Calculated properties

Crystal  Space group  Theory  Position of the reflectivity dip [nm]  Reflectance at the dip [%]
Ti2MoB2  #127  r2SCAN meta-GGA  580  47
Sr2ScRh4Sb3  #115  r2SCAN meta-GGA  570  42
La2Mg7  #166  r2SCAN meta-GGA  440  57
MnPt2Zn  I4/mmm  r2SCAN meta-GGA  620  58
CrSnO4  I-4m2  r²SCAN+U  620  9
MgTi4S8  #12  r2SCAN meta-GGA  440  21
Ti2WFe  P4/mmm  r2SCAN meta-GGA  470  51
Ba3Pd4Si4  #71  r2SCAN meta-GGA  420  28